Computed values

Compound & Symmetry & Method & Result \\
\hline
CaFeRhC$_2$ & I$\bar{4}$m2, #119 & r²SCAN & V$_{zz}$(Rh) 7.46 ×10²¹ V/m²; (V$_{xx}$ − V$_{yy}$)/V$_{zz}$ at the Rh site 0.47; V$_{zz}$(C) -1.32 ×10²¹ V/m²; (V$_{xx}$ − V$_{yy}$)/V$_{zz}$ at the C site 0.22 \\
HfTa$_4$Nb$_3$ & P4/mmm, #123 & r²SCAN & V$_{zz}$(Hf) -2.29 ×10²¹ V/m²; (V$_{xx}$ − V$_{yy}$)/V$_{zz}$ at the Hf site 0.00; magnitude of the Hf quadrupole coupling constant 186 MHz; Hf NQR frequency ν$_{NQR}$ (highest line) 39.9 MHz; V$_{zz}$(Ta) -5.05 ×10²¹ V/m²; (V$_{xx}$ − V$_{yy}$)/V$_{zz}$ at the Ta site 0.40 \\